{"compound": "GaAlP2", "space_group": "R3m", "method": "r2SCAN", "dω_max/dP [cm-1/GPa]": 6.3, "Grueneisen coefficient of the highest-lying vibrational mode": 1.27, "lowest Grüneisen parameter among modes from 50 cm-1 upward": -1.1, "elastic bulk modulus [GPa]": 89}
{"compound": "ZrRuIrGa", "space_group": "F-43m", "method": "r2SCAN", "dω_max/dP [cm-1/GPa]": 1.9, "Grueneisen coefficient of the highest-lying vibrational mode": 1.86, "lowest Grüneisen parameter among modes from 50 cm-1 upward": 1.86, "elastic bulk modulus [GPa]": 221}